We ran Boltzmann equation in the hybrid HSE06 on MgBe7O8 (space group P3m1) (temperature: 300, grain: 20) and found that its mean lattice thermal conductivity at 300 K by the Boltzmann equation in HSE06 is 70.10 W/(m K), its lattice thermal conductivity in its worst direction at 300 K by the Boltzmann equation in HSE06 is 28.81 W/(m K), its ratio of the best direction's lattice thermal conductivity to the worst's at 300 K by the Boltzmann equation in HSE06 is 3.15, its mean width of the phonons, as a share of their frequency, at 300 K by the Boltzmann equation in HSE06 is 0.40 %, its share of the lattice thermal conductivity that is tunnelling between modes at 300 K by the Boltzmann equation in HSE06 is 1.00 % and its mean lattice thermal conductivity in HSE06 at 300 K in grains of 20 nm is 24.4 W/(m K).
We ran Boltzmann equation in the hybrid HSE06 on calcite lutetium borate (temperature: 300) and found that its mean lattice thermal conductivity at 300 K by the Boltzmann equation in HSE06 is 9.55 W/(m K), its lattice thermal conductivity in its worst direction at 300 K by the Boltzmann equation in HSE06 is 9.29 W/(m K), its ratio of the best direction's lattice thermal conductivity to the worst's at 300 K by the Boltzmann equation in HSE06 is 1.08, its mean width of the phonons, as a share of their frequency, at 300 K by the Boltzmann equation in HSE06 is 1.62 % and its share of the lattice thermal conductivity that is tunnelling between modes at 300 K by the Boltzmann equation in HSE06 is 2.26 %.